Simulation summary

Q: What does DFT (r2SCAN) give for Hf$_{2}$Fe$_{3}$Ir [R$\bar{3}$m]?
A: The ρλ product along the least favorable axis is 14.8 ×10⁻¹⁶ Ω m² and the spin polarization of the current is 6 %.